DFT results

compound	symmetry	system	method	remark	result
Ir₄Zn₃Zr₂	C2/m, No. 12	-	r²SCAN	-	mean atoms-in-molecules (AIM) basin volume for Zr 12.0 Å3; mean atoms-in-molecules (AIM) basin volume for Ir 19.9 Å3; mean atoms-in-molecules (AIM) basin volume for Zn 11.8 Å3
Ag₄CuIn	P3m1, No. 156	(11-20) surface plane, 7.3 Å slab	r²SCAN	-	WF 4.17 eV
MgPtAu	Cm	-	r²SCAN	-	computed fundamental gap including spin–orbit effects 0.00 eV
B₃Ru₇	P6₃mc, No. 186	-	r²SCAN	-	total magnetic moment per atom 0.00 Bohr magnetons per atom
O₇Si₂TiY	C2, No. 5	-	r2SCAN+U	-	average electron effective mass 30.00 m₀
NbGeSb	P4/nmm	-	phonons alone in r2SCAN, at 300 K	-	mean free path of conduction electrons at room temperature with the r2SCAN meta-GGA 13.4 nm
AuCu₃Ti₄	P4mm, No. 99	-	r²SCAN	-	R(450 nm) 49 %; R(550 nm) 64 %; R(633 nm) 61 %; R(650 nm) 60 %
La₄SiTe₃	I4/mmm, No. 139	-	r2SCAN+rVV10	-	imaginary part of the interband dielectric function at 3 eV 6.0; imaginary part of the interband dielectric function at 5 eV 10
Zr3NiRhAuZn3	P-6	-	r²SCAN	-	imaginary part of the interband dielectric function at 3 eV 15; imaginary part of the interband dielectric function at 5 eV 8.3
Fm-3m Ir(110) on P213 RuSi(110)	-	-	r2SCAN+rVV10 with HSE06 band edges	this method failed a lab check: a barrier's change between two metals on one substrate	n-type Schottky barrier 0.42 eV; p-type Schottky barrier 0.27 eV
AlMnPd₁₄	P4/mmm, No. 123	-	r²SCAN	-	heat of formation -0.26 eV atom⁻¹
AsOYZn	P4/nmm, No. 129	-	r2SCAN shifted to the HSE06 gap	-	computed blueshift of the absorption onset from the bandgap 0.70 eV; photon energy hν at the 10 per micron onset of direct absorption 2.90 eV; α_direct at λ = 589 nm 0.072 per μm; limiting efficiency of a 0.5-micrometre-thick solar cell based on the direct absorption spectrum 9.1 %
K2LiGaAs2	Cmce	-	r²SCAN	-	total magnetic moment per atom 0.00 Bohr magnetons per atom
Ba₂OSn₂Y₂	I4/mmm, No. 139	-	GGA-PBEsol	-	reflectivity at 589 nm 46.15 %; n at 589 nm 2.723; k at 589 nm 2.523; n at 193 nm 0.944; k at 193 nm 1.870
AlSe₄W	Cmmm, No. 65	-	SevenNet-l3i5 (machine-learned potential)	-	volume per atom 23.3 A^3/atom
AlAuSe₂	Ibam, No. 72	H in an interstitial position	HSE	further charges may be stable	(-/+) level relative to the valence band maximum 0.86 eV; (-/+) level's depth below the conduction band minimum 1.18 eV
Ag₂AuF	P4/mmm, No. 123	-	r²SCAN	-	computed E_g 0.00 eV
C₂SiV	R3m, No. 160	-	r²SCAN	-	D(E) averaged from about 0.2 eV below to about 0.2 eV above E_F 0.488 states/eV per atom; mean Fermi speed 2.661 10⁵ m/s; direction-averaged Drude plasma frequency 3.293 eV; ab-plane unscreened plasma frequency 3.165 eV; c-axis Drude plasma frequency 3.534 eV; (ρλ)_avg over directions 14.93 10⁻¹⁶ Ω m²
C10H16O5	P21	-	r2SCAN+rVV10	-	distance to the convex hull 178 meV atom⁻¹; cohesive energy per atom 4.55 eV atom⁻¹; mass per unit volume 1.47 g/cm3
Fe3ZnSb8	P2/m	-	r²SCAN	-	Bader partial charge averaged over Fe sites 0.09 e; Bader partial charge averaged over Zn sites 0.27 e; Bader partial charge averaged over Sb sites -0.07 e
AlGa₇O₁₂	P-1, No. 2	Mg replacing Al	r2SCAN with HSE06 band edges	further charges may be stable	PL FWHM (300 K, electron capture, initial charge 0) 0.66 eV
CoF₁₂P₂	P-1, No. 2	-	r2SCAN+U+rVV10	-	mean atoms-in-molecules (AIM) basin volume for Co 9.2 Å3; mean atoms-in-molecules (AIM) basin volume for P 2.2 Å3; mean atoms-in-molecules (AIM) basin volume for F 12.5 Å3
Ta2ZnAl3	P63/mmc	-	r²SCAN	-	imaginary part of the interband dielectric function at 3 eV 18; imaginary part of the interband dielectric function at 5 eV 11
CuAgCoBr4	I-4	-	SevenNet-0 (machine-learned potential)	-	polycrystalline shear wave velocity 1.081 km s⁻¹; Debye temperature from elastic constants 117.5 K
Mg₂O₈Ta₂Ti	C2/c, No. 15	-	r2SCAN+U	-	Weiss temperature -113 K
Cs2Y2S3Te	P3m1	-	PET-OMAD-S (machine-learned potential)	without LO-TO splitting	highest phonon wavenumber at q = 0 (without LO–TO splitting) 279 cm-1
PaSe₄Tl₃	Cmmm, No. 65	-	r2SCAN+rVV10	-	mean atoms-in-molecules (AIM) basin volume for Tl 31.4 Å3; mean atoms-in-molecules (AIM) basin volume for Pa 20.8 Å3; mean atoms-in-molecules (AIM) basin volume for Se 32.9 Å3
phosphorene on In2Se3-tet	-	-	r2SCAN+rVV10 with HSE06 band edges	-	conduction band offset of the top layer with respect to the bottom layer 0.163 eV
Bi₂MnO₆Y	P1, No. 1	-	HSE	-	maximum absolute site-projected moment within Mn spheres 3.33 Bohr magnetons
tetragonal TiSb₂(110)/cubic Ba₂MgWO₆(111)	-	-	r2SCAN+rVV10	this method failed a lab check: work of separation	interface separation energy 0.70 J m⁻²
Au₂Hf	I4/mmm, No. 139	at the lattice parameters of TiAu₂	GGA-PBEsol	-	lowest zone-centre optic mode frequency (negative when imaginary) 127.1 cm-1
1T-PtS₂	-	-	SevenNet-l3i5+D3(BJ) (machine-learned potential)	-	lowest zone-centre optic mode frequency (negative when imaginary) 241.2 cm-1